ScLa2Ga3 (P4/mmm) by vdW-DF3-opt1 -> cell volume V 138.6 Å³, number of atoms in the cell 6
Li1 O6 Pt2 Sc1 (Cmmm) by r²SCAN -> unit cell volume (20 atoms) 219.0 Å³
AlB2-type tantalum diboride (P6/mmm) by r²SCAN -> unit cell volume 27.34 Å³, number of atoms in the cell 3
Al1 As2 Ga2 P1 (P3m1) by r2SCAN+D3(BJ)-ATM -> cell volume V (6 atoms) 130.3 Å³
Al5 Cu1 Mo1 W1 (P4/mmm) by MACE-MPA-0 (machine-learned potential) -> volume of the conventional unit cell (Z = 1) 114.3 Å³
Ag2Te2Se (C2/m) by GGA-PBEsol -> volume of the unit cell (Z = 2) 252.3 Å³
Cd9 Se2 Te7 (F222) by r2SCAN+rVV10 -> unit-cell volume 2387 Å³, number of formula units Z 4
Hf1 In1 Mo1 N1 (P-3m1) by r²SCAN -> unit cell volume 126.4 Å³, number of atoms in the cell 8, volume per atom 15.80 Å³
Ge2 O6 Ti1 (P-31m) by GGA-PBEsol -> cell volume V (Z = 1) 86.52 Å³
Ba1 Sb2 Sn2 (R-3m) by r2SCAN+rVV10 -> conventional cell volume (hexagonal axes) 584.7 Å³, number of formula units Z 3
Bi2 Ge1 O5 (Cmc2_1) by GGA-PBEsol -> unit cell volume (Z = 4) 461.1 Å³
SmAg2Ge2 (I4/mmm) by PET-OMat-S (machine-learned potential) -> cell volume (Z = 2) 204.4 Å³
Al1 In2 Y1 (P4/mmm) by r²SCAN -> volume of the unit cell 90.84 Å³, number of formula units Z 1
WSTe (Pmma) by HSE06+D3 -> unit cell volume (Z = 4) 257.5 Å³
Al4 As3 In2 Sb3 (P3m1) by LDA -> unit cell volume 328.1 Å³, number of formula units Z 1, volume per atom 27.34 Å³
Al1 Cu2 La1 (R-3m) by GGA-PBEsol -> cell volume (hexagonal axes, 12 atoms) 230.2 Å³
N8 Zr7 (P-1) by r2SCAN+rVV10 -> conventional cell volume (Z = 1) 188.7 Å³
LiNbCoAl (F-43m) by LDA -> volume of the unit cell (16 atoms) 199.6 Å³
O4 Sn1 Zr1 (I4_1/a) by r2SCAN+D3(BJ) -> cell volume V (Z = 4) 272.6 Å³, volume per atom 11.36 Å³
In2 O5 Zn2 (P6_3/mmc) by MACE-MPA-0 (machine-learned potential) -> volume of the unit cell (18 atoms) 243.3 Å³, volume per atom 13.51 Å³
Ga1 Pd3 (Pm-3m) by PET-MAD-S 1.6 (machine-learned potential) -> cell volume 58.58 Å³, number of formula units Z 1, volume per atom 14.65 Å³
ordered Zr0.5Ti0.5S2 (P-4m2) by MACE-MPA-0 (machine-learned potential) -> cell volume 115.3 Å³, number of atoms in the cell 6, volume per atom 19.22 Å³
Ag1 Ba1 Fe1 Na1 O8 V2 (P3m1) by r²SCAN -> unit cell volume 181.0 Å³, number of formula units Z 1
monoclinic hafnium oxide by CHGNet 0.3.0 (machine-learned potential) -> unit cell volume 140.5 Å³, number of formula units Z 4